Compound; Symmetry; Method; Result
Cs2HfTiBr6; P-3m1, no. 164; RPBE; "volume of the unit cell 353.4 Å³; number of atoms in the cell 10; volume per atom 35.34 Å³"
Li6O(PO4)Cl; F-43m; r²SCAN+rVV10; "volume of the unit cell (52 atoms) 546.5 Å³; volume per atom 10.51 Å³"
Pt5Cu2Ni; R-3m, no. 166; PBEsol; volume of the unit cell (hexagonal axes, Z = 3) 328.3 Å³
BaFe2TiO6; R3, no. 146; rigid-ion Morse (force field); "volume of the unit cell (hexagonal axes, Z = 3) 356.1 Å³; volume per atom 11.87 Å³"
Sr2RhPt3Si4; P-4m2, no. 115; AM05; volume of the unit cell (Z = 1) 176.3 Å³
TaRuGe; P-6m2, no. 187; WC; "volume of the unit cell 45.77 Å³; number of formula units Z 1"
Ga3AlN3As; P3m1, no. 156; HSE06; volume of the unit cell (Z = 1) 109.2 Å³
ScCr2Co; Imma, no. 74; r2SCAN; "volume of the unit cell 917.8 Å³; number of formula units Z 16; volume per atom 14.34 Å³"
CdZn4Te5; R3m, no. 160; Stillinger-Weber (force field); "volume of the unit cell (hexagonal axes) 882.9 Å³; number of formula units Z 3"
ZnGePAs; R3m, no. 160; LDA; "volume of the unit cell (hexagonal axes) 247.0 Å³; number of atoms in the cell 12"
Pt2Si3; P63/mmc, no. 194; r2SCAN; volume of the unit cell (Z = 2) 159.0 Å³
AuNiAgIn; F222, no. 22; vdW-DF-cx; "volume of the unit cell (16 atoms) 258.5 Å³; volume per atom 16.16 Å³"